First-principles data

According to HSE06+BSE, scheelite VLuO4 (remark: doubtful) has an EB of the lowest-lying direct exciton of 0.726 eV, an energy of the lowest optically active exciton of 3.783 eV and a RI at 589 nm (incl. excitons) of 2.373.
At the r2SCAN level, orthorhombic Pd4Sr3P4 in Immm, No. 71 shows a compression modulus of 93 GPa.
At the r2SCAN level, orthorhombic Tb2BaO4 in Pnma, No. 62 (T/K = 600) shows a κL ∥ a (within one 100 nm grain) of 1.7 W/mK, a b-axis lattice thermal conductivity of a single 100 nm grain of 3.5 W/mK and a lattice thermal conductivity along the c axis within a single 100 nm grain of 1.6 W/mK.
According to r2SCAN, La4Co2Sn5 in C2/m has a density of electronic states at εF of 0.34 per eV per atom.